Q: What does EAM (force field) give for NiCuPt₁₀ (Imm2, No. 44)?
A: The unit cell volume is 346.0 Å³, the number of atoms in the cell is 24 and the volume per atom is 14.42 Å³.

Task: estimate the r²SCAN result for CsAlS2 (I4/mcm).
Answer: unit cell volume (Z = 4) 447.4 Å³ and volume per atom 27.96 Å³

Task: estimate the r²SCAN result for Ba2STe (Pmmn).
Answer: unit cell volume 307.6 Å³, number of formula units Z 2 and volume per atom 38.45 Å³

Q: What does r²SCAN give for CaPd2Ag3 (P6/mmm)?
A: The unit cell volume is 116.8 Å³ and the number of formula units Z is 1.

Task: estimate the r²SCAN result for RuPd₈Fe₂ (C2/m, No. 12).
Answer: unit cell volume (22 atoms) 321.3 Å³

Q: What does LDA give for GeMoCSn (R3m, No. 160)?
A: The unit cell volume (hexagonal axes) is 207.9 Å³ and the number of atoms in the cell is 12.

Q: What does Hartree-Fock give for BaSrCrTaO6 (F-43m) (remark: not the ground state)?
A: The unit cell volume (40 atoms) is 521.9 Å³.

Q: What does MACE-MPA-0 (machine-learned potential) give for FeTa₅ (P4/mmm, No. 123)?
A: The unit cell volume is 102.1 Å³, the number of formula units Z is 1 and the volume per atom is 17.02 Å³.

Q: What does r²SCAN give for AuPd₆Mo (P4/mmm, No. 123)?
A: The unit cell volume is 121.6 Å³ and the number of formula units Z is 1.

Task: estimate the PET-MAD-S 1.6 (machine-learned potential) result for Cd₂NF (R3̄m, No. 166).
Answer: unit cell volume (hexagonal axes) 172.5 Å³ and number of formula units Z 3

Task: estimate the MACE-MPA-0 (machine-learned potential) result for PtIrRuW (Pmm2, No. 25).
Answer: unit cell volume (4 atoms) 59.04 Å³ and volume per atom 14.76 Å³

Task: estimate the HISS result for TaAlBa₂O₆ (P4/mmm, No. 123).
Answer: unit cell volume 126.7 Å³ and number of atoms in the cell 10

Q: What does PET-MAD-S 1.6 (machine-learned potential) give for Ga5N4P (Imm2)?
A: The unit cell volume (20 atoms) is 256.0 Å³.

Task: estimate the r²SCAN result for tetragonal NaBH₄ (P4₂/nmc, No. 137).
Answer: unit cell volume (Z = 2) 107.0 Å³ and volume per atom 8.920 Å³

Task: estimate the GGA-PBEsol result for Rh2InBi2 (P-3m1).
Answer: unit cell volume (Z = 1) 108.5 Å³ and volume per atom 21.69 Å³

Q: What does HSE give for MgCdCu3Sn (P63mc)?
A: The unit cell volume (12 atoms) is 199.7 Å³.

Task: estimate the r²SCAN result for ordered TaAs₀.₅P₀.₅ (Cm, No. 8).
Answer: unit cell volume 265.0 Å³ and number of atoms in the cell 16

Task: estimate the GGA-PBEsol result for Ni₂LaSi₂ (I4/mmm, No. 139).
Answer: unit cell volume (10 atoms) 159.3 Å³

Q: What does MACE-MPA-0 (machine-learned potential) give for ZrTiO4 (C2/m)?
A: The unit cell volume is 327.4 Å³ and the number of atoms in the cell is 24.

Task: estimate the GGA-PBEsol result for Ba₂Li₂PSb (P6̄m2, No. 187).
Answer: unit cell volume (6 atoms) 167.4 Å³ and volume per atom 27.90 Å³

Task: estimate the rMS-RPBEl result for ordered MgSe₀.₅Te₀.₅ (R3̄m, No. 166).
Answer: unit cell volume (hexagonal axes) 286.5 Å³ and number of atoms in the cell 12

Task: estimate the rVV10 result for Ga₂Ag₂SSe₃ (R3m, No. 160).
Answer: unit cell volume (hexagonal axes, 24 atoms) 573.7 Å³ and volume per atom 23.90 Å³

Q: What does r2SCAN+rVV10 give for SnIrAs (Pmn2₁, No. 31)?
A: The unit cell volume (Z = 2) is 114.9 Å³.

Task: estimate the r²SCAN result for CuNi₂ (P3̄m1, No. 164).
Answer: unit cell volume 32.38 Å³ and number of atoms in the cell 3

Q: What does rVV10 give for MoWSSe₃ (P2₁/m, No. 11)?
A: The unit cell volume is 248.7 Å³ and the number of formula units Z is 2.

Task: estimate the PET-OMAD-S (machine-learned potential) result for Be₃Hg₄Se₂Te₅ (R3m, No. 160).
Answer: unit cell volume (hexagonal axes) 1148 Å³ and number of atoms in the cell 42

Task: estimate the r²SCAN result for Er₃DyLi₄S₈ (R3̄m, No. 166).
Answer: unit cell volume (hexagonal axes, 48 atoms) 961.0 Å³ and volume per atom 20.02 Å³

Task: estimate the SevenNet-l3i5 (machine-learned potential) result for Al₃CuIr (P3m1, No. 156).
Answer: unit cell volume 77.22 Å³ and number of atoms in the cell 5

Task: estimate the r²SCAN result for Pd₇As₂Te (I4/mmm, No. 139).
Answer: unit cell volume (Z = 2) 336.4 Å³ and volume per atom 16.82 Å³

Q: What does GGA-PBEsol give for InZn4As3 (P4/mmm)?
A: The unit cell volume (8 atoms) is 161.9 Å³.

Task: estimate the r²SCAN result for InRuLa₃ (Pm3̄m, No. 221).
Answer: unit cell volume 162.5 Å³ and number of formula units Z 1

Q: What does PET-OMat-S (machine-learned potential) give for PdS (P4₂/mmc, No. 131)?
A: The unit cell volume (4 atoms) is 77.29 Å³.